* YMnCuSi2 (I-4m2): DFT (r2SCAN) magnetic moment 0.70 μ_B/atom
* KV2S2O (P4/mmm), biaxially strained by +0.8% in the (001) plane: hybrid DFT (HSE06) magnetic moment 0.00 μ_B/atom
* Gd4MgRu (F-43m): DFT (r2SCAN) magnetic moment 5.15 μ_B/atom
* Ru63Zn (Fmm2): DFT (r2SCAN) magnetic moment 0.00 μ_B/atom